{"formula": "monoclinic Ag2 O7 P2", "sg": "C2/c", "xc": "r²SCAN", "Ag rms displacement from equilibrium along a, ⟨u_a²⟩^(1/2), at 298 K [angstrom]": 0.084, "RMS atomic displacement (Ag, b axis, 298 K) [angstrom]": 0.122, "rms displacement of Ag along c at 298 K [angstrom]": 0.102, "P rms displacement from equilibrium along a, ⟨u_a²⟩^(1/2), at 298 K [angstrom]": 0.081, "RMS atomic displacement (P, b axis, 298 K) [angstrom]": 0.097, "rms displacement of P along c at 298 K [angstrom]": 0.084}
{"formula": "BeCdSn2As4", "sg": "I-42m", "xc": "r2SCAN+rVV10", "rms displacement of Be along c at 298 K [angstrom]": 0.104, "u_rms of Be perpendicular to c at 298 K [angstrom]": 0.106, "rms displacement of Cd along c at 298 K [angstrom]": 0.124, "u_rms of Cd perpendicular to c at 298 K [angstrom]": 0.113, "rms displacement of Sn along c at 298 K [angstrom]": 0.098, "u_rms of Sn perpendicular to c at 298 K [angstrom]": 0.094}
{"formula": "rhombohedral Pt2 Se3", "sg": "R-3m", "xc": "r2SCAN+rVV10", "rms displacement of Pt along c at 298 K [angstrom]": 0.095, "u_rms of Pt perpendicular to c at 298 K [angstrom]": 0.071, "rms displacement of Se along c at 298 K [angstrom]": 0.098, "u_rms of Se perpendicular to c at 298 K [angstrom]": 0.080}
{"formula": "tetragonal Mn1 Sn1 Te4 Tl2", "sg": "I-42m", "xc": "r2SCAN+rVV10", "rms displacement of Te along c at 298 K [angstrom]": 0.135, "u_rms of Te perpendicular to c at 298 K [angstrom]": 0.134}